Simulation summary

cubic La₈SiTe₇ [Fm-3m], (100) slab; RPBE (remark: on the La4SiTe3 side of (100), next to La and Si); energy of N2's fragments side by side in RPBE: -1.92 eV